Simulation summary

Sr3Pd [Pnma, no. 62]; r2SCAN+rVV10; total magnetization 0.00 μB per formula unit
In4SbAs3 [Pmn21, no. 31]; r2SCAN+rVV10; total magnetization 0.00 μB per formula unit
BaFe2Mn2O8 [R-3, no. 148]; r2SCAN; total magnetization 0.00 μB per formula unit
RuZn [Pm-3m, no. 221]; optB88-vdW (remark: doubtful); total magnetization 0.02 μB per formula unit
Ba2ReO5 [Pnma]; r2SCAN; total magnetization 0.00 μB per formula unit
MnZr3N5 [C2/m]; r2SCAN (remark: the magnetic order is undecided); total magnetization 0.70 μB per formula unit
AuFeOS [Cmme, no. 67]; LDA; total magnetization 0.00 μB per formula unit
GdScS3 [Pnma, no. 62]; LAK (remark: in its own antiferromagnetic order); total magnetization 0.00 μB per formula unit
NaBiBr2F2 [Pmma, no. 51]; PBE+D3; total magnetization 0.00 μB per formula unit
AuAlSnTe4 [C2, no. 5]; HSE06+D3; total magnetization 0.00 μB per formula unit
PuAl2Ge [P4/mmm, no. 123]; r2SCAN; total magnetization 0.00 μB per formula unit
Na4LiCoF8 [Cmmm, no. 65]; r2SCAN+U; total magnetization 0.00 μB per formula unit
Li2MnPuSe4 [P2/m, no. 10]; r2SCAN; total magnetization 9.00 μB per formula unit
antiperovskite Ca3PbO [Pm-3m]; HSE06; total magnetization 0.00 μB per formula unit
CaPtGe [Pnma, no. 62]; r2SCAN; total magnetization 0.00 μB per formula unit
LiAg5F8 [C2, no. 5]; r2SCAN; total magnetization 0.00 μB per formula unit
Ac2NiPd [Pmma, no. 51]; r2SCAN; total magnetization 0.00 μB per formula unit
Ti3Co2Pt [P4/mmm, no. 123]; r2SCAN; total magnetization 2.86 μB per formula unit
Ag2Fe3Ge [R-3m]; PBEsol (remark: not the ground state); total magnetization 6.95 μB per formula unit
CaNi5Si2 [Immm, no. 71]; r2SCAN; total magnetization 0.00 μB per formula unit
KHg2I [Cmcm]; r2SCAN+rVV10; total magnetization 0.00 μB per formula unit
Co4NiCu [P3m1, no. 156]; vdW-DF (remark: another spin order may be lower); total magnetization 6.96 μB per formula unit
Nb4MnFe5Al2 [Amm2, no. 38]; MS1 (remark: another spin order may be lower); total magnetization 8.68 μB per formula unit
La2NiIrSi2 [Imm2]; r2SCAN+rVV10; total magnetization 0.00 μB per formula unit